DFT results

In experiments on Al2O3 (corundum, R-3c) at ambient pressure, the thermal conductivity is 0.3 W/(cm K) (in the basal plane, 298 K) and the thermal conductivity is 38.9 W/(m K) (along c, 298 K). In experiments on Al2O3 (phase not stated) at ambient pressure, the thermal conductivity is 0.4 W/(cm K) (ceramic, 99.5% Al2O3).
Q: What does GGA-PBEsol give for Al₂O₃ (P6₃/mmc, hexagonal) (at 12 GPa)?
A: The lowest Γ-point phonon frequency excluding acoustic modes (imaginary reported as negative) is 160.5 cm^-1, the orientation-averaged phonon thermal conductivity at room temperature is 26.16 W m-1 K-1, the in-plane (⊥ c) lattice thermal conductivity at room temperature is 25.51 W m-1 K-1, the lattice contribution to the c-axis thermal conductivity at room temperature is 27.46 W m-1 K-1 and the orientation-averaged phonon thermal conductivity at room temperature for isotopically pure material is 26.19 W m-1 K-1.

Task: estimate the r²SCAN+rVV10 shifted to the HSE06 gap result for AgInTeS (Cc, monoclinic).
Answer: refractive index n for 589 nm light polarised at 24° to the c axis 3.07, real part of the refractive index at 589 nm with the electric field 11° off the a axis 3.12 and refractive index along the b axis at 589 nm 3.15

Task: estimate the BEEF-vdW result for Ba₄Pd₄Li₃CuZn₄ (R3m, rhombohedral).
Answer: E_form -0.43 eV/atom

Q: What does r²SCAN + spin-orbit coupling give for positive charge carriers (holes) in Ba₄BiAsO (I4mm, tetragonal) (remark: The undoped crystal's own electrons and holes change the coefficient by 10 μV/K or more up to 10¹⁸ per cm³ at 600 K and up to 10¹⁹ at 900 K, and the second set's often at heavier doping and lower temperature too. Those values hang on the gap, and on giving electrons and holes the same relaxation time. r2SCAN usually makes a gap too narrow. HSE06 gives these bands a gap of 0.70 eV)?
A: The S at carrier concentration 1e+18 cm⁻³ and T = 900 K is 118 μV K⁻¹, the S at carrier concentration 1e+19 cm⁻³ and T = 900 K is 318 μV K⁻¹, the S at carrier concentration 1e+20 cm⁻³ and T = 900 K is 162 μV K⁻¹ and the S at carrier concentration 1e+21 cm⁻³ and T = 900 K is 71 μV K⁻¹.

Task: estimate the r²SCAN+U result for Na₅Co₃F₁₄ (P2₁/c, monoclinic).
Answer: occupation n_3d per Co atom 6.6, occupied Co 3d band center relative to the valence band maximum -4.38 eV, occupation n_2p per F atom 5.7 and occupied F 2p band center relative to the valence band maximum -2.14 eV

Task: estimate the r²SCAN result for Zr2Ni7 (C2/m).
Answer: ħω_p 3.3 eV, square root of the mean-square Fermi velocity 0.27 ×10⁶ m/s, sum of the spin-up and spin-down DOS at the Fermi energy 0.71 per eV per atom, total e–ph coupling constant 0.22, electron-phonon coupling parameter for transport 0.23 and phonon energy at which the cumulative transport electron-phonon coupling reaches half its total 19 meV

Task: estimate the r²SCAN result for YNb₂Mn₉ (C2/m, monoclinic).
Answer: DOS(EF) 0.49 per eV per atom

Q: What does r²SCAN shifted to the HSE06 gap give for K₂Tl(HF₂)F₄ (P1̄, triclinic)?
A: The static index of refraction (electronic only) is 1.50, the high-frequency relative permittivity is 2.26, the n at 589 nm is 1.52, the birefringence in the long-wavelength limit is 0.069, the optical birefringence at 589 nm is 0.074 and the Abbe's number is 46.

Task: estimate the HSE06 + spin-orbit coupling result for positive charge carriers (holes) in CaCd₂Sb₂ (P3̄m1, trigonal).
Answer: S at carrier concentration 1e+18 cm⁻³ and T = 300 K 311 μV K⁻¹, S at carrier concentration 1e+19 cm⁻³ and T = 300 K 170 μV K⁻¹ and S at carrier concentration 1e+20 cm⁻³ and T = 300 K 81 μV K⁻¹

Q: What does HSE give for BeZnSi₂P₄ (I4̄, tetragonal)?
A: The calculated min. direct gap is 1.97 eV and the calculated fundamental gap including spin–orbit effects is 1.95 eV.

Q: What does r²SCAN give for Ti2NbAlC (P4/mmm)?
A: The Vzz(Ti) is -12.4 ×10²¹ V/m², the titanium electric field gradient (EFG) asymmetry parameter is 0.39, the absolute value of the nuclear quadrupole coupling constant of titanium is 74.1 MHz, the max. NQR freq. (Ti) is 15.6 MHz, the Vzz(Nb) is -21.9 ×10²¹ V/m² and the niobium electric field gradient (EFG) asymmetry parameter is 0.00.

Task: estimate the HSE result for BaSrY4O8 (F-43m).
Answer: E_form -3.43 eV/atom

Task: estimate the PET-OMat-S (machine-learned potential) result for PtAu (Pm3̄m, cubic).
Answer: volume 16.9 A^3/atom

Q: What does r²SCAN+rVV10 give for Ga₂Te₅ (Cmc2₁, orthorhombic) (at 300 K)?
A: The cubic force at classical thermal amplitudes (% of harmonic) is 19, the percentage contribution of four-phonon processes to the scattering of heat-carrying phonons is 11 and the percentage of κ_lat carried by phonon coherences is 3.

Task: estimate the r²SCAN + spin-orbit coupling result for SrP2O6 (P-1).
Answer: valence-band spin splitting Δv 0.00 meV, linear spin-splitting coefficient for holes 0.00 eV Å, CB spin splitting 0.00 meV and spin-splitting coefficient αCB 0.00 eV Å

Task: estimate the PET-OMAD-S (machine-learned potential) result for K₂CaPbBr₆ (R3, rhombohedral).
Answer: elastic constant C44 11.07 GPa, Poisson's ratio (Voigt–Reuss–Hill average) 0.314, vL (polycrystal) 2.923 km/s, polycrystalline transverse sound velocity 1.523 km/s and Debye characteristic temperature from elastic data 154.2 K